Calculated properties

When In0.0625Ga0.9375As0.75P0.25/Al0.75Ga0.25As on GaAs(001) is calculated with HSE06 + SOC, the electron barrier from the first layer into the second layer is 0.181 eV, the hole barrier from the first layer into the second layer is 0.350 eV, the calculated bandgap of the first layer is 1.430 eV and the calculated bandgap of the second layer is 1.961 eV.